Computed values

## GeNb3S6 (P63/mcm)
r2SCAN results
phonon entropy at 50 K: 22 J/(mol K)
phonon entropy at 100 K: 71 J/(mol K)
phonon entropy at 200 K: 176 J/(mol K)
phonon entropy at 298 K: 258 J/(mol K)
phonon entropy at 600 K: 421 J/(mol K)
phonon entropy at 1000 K: 546 J/(mol K)

## CaCu3O4 (#223)
r2SCAN results
phonon entropy at 50 K: 5.6 J/(mol K)
phonon entropy at 100 K: 31.2 J/(mol K)
phonon entropy at 200 K: 97.6 J/(mol K)
phonon entropy at 298 K: 156.0 J/(mol K)
phonon entropy at 600 K: 280.0 J/(mol K)
phonon entropy at 1000 K: 378.4 J/(mol K)

## SrCu2S2 (#62)
r2SCAN results
phonon entropy at 50 K: 21.0 J/(mol K)
phonon entropy at 100 K: 64.0 J/(mol K)
phonon entropy at 200 K: 131.0 J/(mol K)
phonon entropy at 298 K: 176.5 J/(mol K)
phonon entropy at 600 K: 261.0 J/(mol K)
phonon entropy at 1000 K: 324.0 J/(mol K)

## Ba2LuSbO6 (Fm-3m)
r2SCAN results
phonon entropy at 50 K: 21 J/(mol K)
phonon entropy at 100 K: 75 J/(mol K)
phonon entropy at 200 K: 173 J/(mol K)
phonon entropy at 298 K: 248 J/(mol K)
phonon entropy at 600 K: 404 J/(mol K)
phonon entropy at 1000 K: 527 J/(mol K)